DFT results

* La₂Ru₂I in P6₃/mmc, hexagonal: r2SCAN+rVV10 reflectance at a wavelength of 450 nm 48 %, reflectance at a wavelength of 550 nm 44 %, reflectance at a wavelength of 633 nm 46 %, reflectance at a wavelength of 650 nm 47 %
* NbCo in P2/m, monoclinic: DFT-HSE06 frequency of the lowest Γ-point optical mode (negative values denote imaginary frequencies) 60.14 cm⁻¹
* ferrielectric CuInP₂S₆: r2SCAN+rVV10 copper electric field gradient (V_zz) 5.42 ×10²¹ V/m², (V_xx − V_yy)/V_zz at the Cu site 0.03, Cu quadrupolar coupling constant C_Q (absolute value) 28.8 MHz, highest NQR transition frequency for Cu 14.4 MHz, indium electric field gradient (V_zz) -0.97 ×10²¹ V/m², (V_xx − V_yy)/V_zz at the In site 0.77
* HfIrOH₂ in Pmmn, orthorhombic: a learned potential, on a structure that the potential relaxed and DFT didn't volume after relaxation with a machine-learning interatomic potential instead of DFT 9.83 Å^3/atom, energy of formation ΔE_f from a machine-learned interatomic potential at the geometry optimized with that potential rather than DFT -1.201 eV per atom, MLIP energy above competing phases (MLIP-relaxed structure, no DFT relaxation) 247 meV atom⁻¹
* Sr₂LaTe₃ in P-3m1, trigonal: r2SCAN+rVV10 daylight transmission at 10 nm thickness 91 %, width of the energy range where the principal components of Re ε differ in sign 0.38 eV, average interband contribution to Im(ε) in the 800–2500 nm range 4.6
* RbCrO3Cl in P21/c: DFT-r2SCAN electronic dielectric constant 2.68, ionic part of the relative permittivity 2.53, refraction index 1.64, optical anisotropy Δn 0.036, R (below E_g) 0.058, electronic polarisability 10.5 Å³ per formula unit
* Zr₃CSb in Cmcm, orthorhombic: DFT-r2SCAN average Bader charge of Zr 1.33 e, average Bader charge of C -2.24 e, average Bader charge of Sb -1.75 e
* Ag2Ni2PtO6 in C2/m: r2SCAN+U calculated bandgap 0.00 eV
* WCrRuPt in Pmmm, orthorhombic: DFT-r2SCAN V/N 14.2 Å^3/atom
* Fe-langasite Sr₃Fe₃TaSi₂O₁₄, at 300 K: r2SCAN+U frequency ω at which the normalized cumulative κ_L reaches 50% 63 cm⁻¹, frequency ω at which the normalized cumulative κ_L reaches 90% 305 cm⁻¹
* Ba₃Cu₂Au₄ in C2/m, monoclinic: DFT-r2SCAN (remark: metallic, and in good metals electrons carry most of the heat) B/G 2.44, compressional wave velocity 2.94 km/s, shear sound velocity 1.51 km/s, Debye-averaged speed of sound 1.69 km/s, Debye temperature 168 K, minimum lattice thermal conductivity κ_min 0.37 W/mK
* In(101) on a hexagonal MoTe₂(0001) substrate: r2SCAN+rVV10 closest atomic contact across the interface 3.35 Å, dipole-induced potential shift at the interface -0.28 eV